First-principles data

[r2SCAN meta-GGA] rhombohedral Y2Co17 in #166: mass per unit volume = 8.21 g/cm3, energy above the convex hull of competing phases = 0 meV per atom, energy of cohesion = 4.73 eV per atom, density of states at the Fermi energy = 0.89 per eV per atom [measured: Y2Co17 (phase not stated): density 8.03 g/cm³]
[r²SCAN+U+rVV10] rhombohedral BiNi2TiO6 in #148: mass per unit volume = 6.93 g/cm3, energy above the convex hull of competing phases = 34 meV per atom
[r2SCAN meta-GGA] tetragonal W4Mo5 in #139: mass per unit volume = 14.24 g/cm3, energy above the convex hull of competing phases = 10 meV per atom, energy of cohesion = 6.67 eV per atom, density of states at the Fermi energy = 0.44 per eV per atom
[r2SCAN meta-GGA] a-Cu0.61Si0.39 (remark: a learned potential made the glass; some cells are partly ordered): dens. = 6.29 g/cm3